| compound | space group | functional | remark | net moment per formula unit [μB] |
|---|---|---|---|---|
| CrSiF6 | P-1, #2 | r2SCAN+rVV10 | - | 4.0 |
| SrCoF6 | R-3m | MVS | other calculations of this phase find no net moment | 5.00 |
| Zr2ON2 | C2/c, #15 | DFT (PBEsol) | - | 0.00 |
| Ca2Al5F19 | C2/m, #12 | DFT (r2SCAN) | - | 0.00 |
| Cs3PS3 | P213, #198 | HSEsol | - | 0.00 |
| Sr16Y7Bi8NbO48 | P1, #1 | r2SCANh | - | 0.00 |
| Pb2UO5 | P2/m, #10 | DFT (r2SCAN) | - | 0.00 |
| RbHf7N8 | P-3m1, #164 | DFT (r2SCAN) | - | 0.00 |
| CuS (copper(II) sulfide) | P-3m1, #164 | r2SCAN+rVV10 | - | 0.00 |
| Cs3AsS4 | I-43m | DFT (r2SCAN) | - | 0.00 |
| Mg2In2Te5 | P-3m1, #164 | hybrid DFT (HSE06) | - | 0.00 |
| wurtz-stannite Cu2CdSiSe4 | - | DFT (r2SCAN) | - | 0.00 |